DFT results

- Ca2Pd4Al3 in Cmce: r²SCAN L* (CIELAB colour) 81, colour parameter a* 2, colour coordinate b* 7, chroma (C*ab) 7